DFT results

Li3FeO4 in P2/c, no. 13
functional: r2SCANh
unit-cell volume (Z = 2): 128.6 Å³

W2MoN3 in P-6m2, no. 187
functional: PBE
unit cell volume (Z = 1): 61.57 Å³
volume per atom: 10.26 Å³

AlTiN in P-3m1, no. 164
functional: r2SCAN
unit-cell volume (Z = 2): 70.26 Å³

Sc3Al in Pm-3m, no. 221
functional: PET-OMat-S (machine-learned potential)
unit cell volume: 87.02 Å³
number of formula units Z: 1

SrO in P63/mmc
functional: PBEsol
volume of the unit cell: 79.97 Å³
number of formula units Z: 2

NaDyO2 in C2/c, no. 15
functional: r2SCAN
volume of the unit cell (Z = 8): 433.9 Å³

TeS2 in R-3m
functional: PET-OMAD-S+D3(BJ) (machine-learned potential)
remark: doubtful: it relaxed to a cell whose proportions differ from the given one's by over 8%
cell volume (hexagonal axes, 9 atoms): 202.8 Å³

TmAlSi in Cmcm
functional: r2SCAN
unit-cell volume: 225.4 Å³
number of atoms in the cell: 12

PrZn3WN5 in Ima2, no. 46
functional: r2SCAN
volume of the unit cell: 528.0 Å³
number of atoms in the cell: 40
volume per atom: 13.20 Å³

Li2CdPbBr6 in R3, no. 146
functional: PBEsol
volume of the conventional unit cell (hexagonal axes, 30 atoms): 810.1 Å³

C8H18N2Te4 in C2/m
functional: r2SCAN+D3(BJ)
volume of the unit cell (Z = 2): 884.2 Å³

Hf2FeAl3 in P63/mmc
functional: r2SCAN
unit-cell volume: 196.3 Å³
number of formula units Z: 2

La3Ru2Ge3 in C2/m
functional: r2SCAN+SOC
volume of the conventional unit cell (16 atoms): 378.2 Å³

Cs2TeSe8 in P-1
functional: r2SCAN+rVV10
conventional cell volume (Z = 1): 372.6 Å³

RbTlGe2Cl6 in C2/c, no. 15
functional: r2SCAN+rVV10
unit cell volume: 1205 Å³
number of formula units Z: 4
volume per atom: 30.12 Å³

moissanite-6H (SiC)
functional: PET-OMat-S (machine-learned potential)
volume of the unit cell: 125.8 Å³
number of atoms in the cell: 12

fcc Cd
functional: PBE
volume of the conventional unit cell (4 atoms): 91.87 Å³

Li in R-3m
functional: PET-MAD-S 1.6 (machine-learned potential)
cell volume (hexagonal axes): 64.09 Å³
number of atoms in the cell: 3

ZnHf4InC2 in P-6m2, no. 187
functional: r2SCAN
unit cell volume (Z = 1): 135.6 Å³
volume per atom: 16.95 Å³

Li2MgSiTe4 in I-4, no. 82
functional: PET-OMat-S (machine-learned potential)
unit cell volume: 501.1 Å³
number of atoms in the cell: 16
volume per atom: 31.32 Å³

Nb3WS4Te4 in R3m, no. 160
functional: PBE+D3(BJ)
unit cell volume (hexagonal axes, Z = 3): 778.9 Å³

TlZnGaO4 in R3m, no. 160
functional: r2SCAN
cell volume V (hexagonal axes, 21 atoms): 256.6 Å³

Co2PtNi in Pmmm
functional: LDA
unit cell volume: 45.57 Å³
number of formula units Z: 1

NASICON-type Ti2(PO4)3
functional: HSE06
volume of the conventional unit cell (hexagonal axes): 1392 Å³
number of formula units Z: 6

Sc2Ge2Se5 in P-3m1, no. 164
functional: rev-vdW-DF2
unit-cell volume (9 atoms): 211.1 Å³

BiMgCdAlTe2 in P3m1
functional: r2SCAN+rVV10
volume of the conventional unit cell (Z = 1): 199.1 Å³
volume per atom: 33.19 Å³

LiEuPSe4 in Ama2, no. 40
functional: vdW-DF3-opt2
cell volume (Z = 4): 691.6 Å³

claudetite (As2O3) in P2_1/c, no. 14
functional: r2SCAN+rVV10
unit-cell volume: 306.2 Å³
number of atoms in the cell: 20
volume per atom: 15.31 Å³

hexagonal GaTe in P63/mmc
functional: r2SCAN+D3(BJ)-ATM
volume of the unit cell (8 atoms): 245.6 Å³
volume per atom: 30.70 Å³

Ni3Pd in Fm-3m, no. 225
functional: revPBE
conventional cell volume (Z = 4): 199.7 Å³

LiReO4 in P1
functional: PBE
unit cell volume: 541.8 Å³
number of formula units Z: 3

Lu3Co2Zn in P4/mmm, no. 123
functional: PET-OMat-S (machine-learned potential)
unit cell volume (Z = 1): 112.7 Å³